Simulation summary

| Formula | Symmetry | System | Theory | Remark | Result |
|---|---|---|---|---|---|
| antimony(III) sulfide | C2/m | V_Sb, 4i site at (0.13, 0, 0.49), under the growth conditions most favorable for the defect | r2SCAN+rVV10 with HSE06 band edges | - | defect formation energy ΔH_D,q (q = +1, E_F = E_V) 0.38 eV; defect formation energy ΔH_D,q (q = -1, E_F = E_V) 2.11 eV; defect formation energy ΔH_D,q (q = -3, E_F = E_V) 3.29 eV |
| GaIn4N5 | I-4m2 | - | HSE06 | - | lowest zone-center optical phonon frequency (negative if imaginary) 84.50 cm-1 |
| Cu2AgZn6 | C2/m | - | r2SCAN | - | bulk modulus 112 GPa |
| LaAlF6 | Fm-3m | +2% uniaxial strain along [110] | PBEsol | - | strain energy per atom 1.027 meV atom⁻¹; uniaxial normal stress (compression negative) 0.957 GPa |
| La4CoO8 | C2/c | - | r2SCAN+U | - | mean Bader atomic volume of lanthanum 17.9 Å^3; mean Bader atomic volume of cobalt 6.5 Å^3; mean Bader atomic volume of oxygen 12.9 Å^3 |
| ScZr2 | I4/mmm | - | optB86b-vdW | - | lowest zone-center optical phonon frequency (negative if imaginary) 78.07 cm-1 |
| Nb2CrFe | P4/mmm | - | r2SCAN with spin–orbit coupling | - | orbital magnetic moment of niobium with spins along c -0.009 μB; orbital magnetic moment of chromium with spins along c 0.007 μB; orbital magnetic moment of iron with spins along c 0.041 μB |
| WTeO6 | R-3 | - | r2SCAN | - | modulus of elasticity in shear 109 GPa; Young's modulus (Y) 226 GPa; Poisson ratio 0.03; calculated density 6.95 g cm⁻³; bulk modulus of elasticity 69.4 GPa; elastic anisotropy (universal index) 2.3 |
| FeAlTeO6 | P-31c | - | r2SCAN+U | - | Fe RMS displacement per axis at 298 K 0.063 angstrom; Al RMS displacement per axis at 298 K 0.060 angstrom; Te RMS displacement per axis at 298 K 0.049 angstrom; O RMS displacement per axis at 298 K 0.065 angstrom |
| PdAu5Ni4 | Cmmm | - | PBEsol+DMFT | - | calculated band-gap energy 0.0 eV |
| Sr2Au8Bi | C2/m | - | r2SCAN | - | total DOS at the Fermi energy calculated with SOC 0.31 per eV per atom |
| BaGa3Sn | I4mm | - | r2SCAN | - | interband contribution to ε_2 at 0.5 eV 45; interband contribution to ε_2 at 0.75 eV 42; interband contribution to ε_2 at 1 eV 25; interband contribution to ε_2 at 1.25 eV 27; interband contribution to ε_2 at 1.5 eV 22; interband contribution to ε_2 at 2 eV 28 |
| LaRu2RhB2 | Cmmm | - | PET-OMat-S (machine-learned potential) | - | bulk modulus 200 GPa |
| Lu2AgSn | Fm-3m | keeping the Y2AgSn lattice | LDA | - | electronic DOS in a window of about ±0.2 eV centered on the Fermi energy 1.031 states/eV per atom; average band velocity magnitude at E_F 3.308 10⁵ m/s |
| ScInSe2 | R3m | hole carriers | r2SCAN with spin–orbit coupling | The undoped crystal's own electrons and holes change the coefficient by 10 μV/K or more up to 10¹⁹ per cm³ at 300 K, up to 10¹⁹ at 600 K and up to 10²⁰ at 900 K, and the second set's often at heavier doping and lower temperature too. Those values, of which some even have their sign reversed, hang on the gap, and on giving electrons and holes the same relaxation time. r2SCAN usually makes a gap too narrow. HSE06 gives these bands a gap of 0.36 eV | Seebeck coefficient S at T = 300 K and doping concentration 1e+18 cm⁻³ 28 μV/K; Seebeck coefficient S at T = 300 K and doping concentration 1e+19 cm⁻³ 127 μV/K; Seebeck coefficient S at T = 300 K and doping concentration 1e+20 cm⁻³ 41 μV/K |
| P-3m1 Ta2C(01-11) on I-42d SiO2(100) | - | - | r2SCAN+rVV10 | - | shortest interfacial contact distance 1.91 angstrom |
| NiAl4 | R-3m | - | PET-OMat-S (machine-learned potential) | - | lowest zone-center optical phonon frequency (negative if imaginary) 65.79 cm-1 |
| CaLa2Cu | P4/mmm | - | r2SCAN | - | average Bader charge of Ca 0.99 e; average Bader charge of La 0.32 e; average Bader charge of Cu -1.63 e |
| ScZrTi(11-22) | P-6m2 | - | r2SCAN+rVV10 | - | WF 3.6 eV |
| melt-quenched amorphous La18.18Si18.18O63.64 | - | P_La, mean over sites, Fermi level at the valence band's top, against black P and double hcp La | r2SCAN | the same calculation in HSE06 failed its lab check; a learned potential made the glass | ΔH_f of the defect, charge state +2 0.94 eV; ΔH_f of the defect, charge state +1 4.33 eV; ΔH_f of the defect, charge state 0 5.63 eV; ΔH_f of the defect, charge state -1 9.47 eV |
| Ba5Sr | Cm | - | r2SCAN | - | E_form -0.1 eV/atom |
| CsKNaCl3 | P21/m | - | r2SCAN+rVV10 | - | average volume per atom 31 Å^3/atom |
| NH4Fe(HPO3)2 | P63mc | - | r2SCAN+U+rVV10 | - | conduction-band effective mass parallel to the ab plane 4.7 m_0 |
| Zr4NiCu | I422 | - | r2SCAN | - | lowest zone-center optical phonon frequency (negative if imaginary) 108.8 cm-1 |